First-principles data

[r2SCAN+U+rVV10 shifted to the HSE06 gap] Fr2KCrCl6 (Fm-3m): static index of refraction (electronic only) = 1.74, high-frequency relative permittivity = 3.03, refractive index n (λ = 589 nm) = 1.77, Abbe's number = 33, direct absorption onset at α = 1 μm⁻¹ = 4.45 eV, calculated onset–gap separation (E_onset − E_gap) = 0.29 eV
[r2SCAN shifted to the HSE06 gap] NaLiY2F8 (Cmcm): static index of refraction (electronic only) = 1.47, high-frequency relative permittivity = 2.15, refractive index n (λ = 589 nm) = 1.47, Δn (long-wavelength limit) = 0.002, birefringence Δn at 589 nm = 0.002, Abbe's number = 100
[r2SCAN shifted to the HSE06 gap] PbPdF4 (I4/mcm): static index of refraction (electronic only) = 1.78, high-frequency relative permittivity = 3.19, refractive index n (λ = 589 nm) = 1.82, Δn (long-wavelength limit) = 0.044, birefringence Δn at 589 nm = 0.050, Abbe's number = 28
[r2SCAN+rVV10 shifted to the HSE06 gap] C3H4N6O2 (P2_1/c): static index of refraction (electronic only) = 1.76, high-frequency relative permittivity = 3.08, refractive index n (λ = 589 nm) = 1.80, Δn (long-wavelength limit) = 0.258, birefringence Δn at 589 nm = 0.270, Abbe's number = 25